Calculated properties

[GGA-PBEsol] Cr2Sr3N8 (R-3m, No. 166) (remark: another spin order may be lower): total magnetic moment = 5.38 μB per formula unit
[r²SCAN] Mg13Sc4Nd3 (P4mm, No. 99) (remark: 4f moments left out; the magnetic order is undecided): total magnetic moment = 2.38 μB per formula unit
[GGA-PBE] RhV9Ca (P6_3/mmc, No. 194): total magnetic moment = 0.00 μB per formula unit
[r²SCAN] RhGeP (P2_1/c, No. 14): total magnetic moment = 0.00 μB per formula unit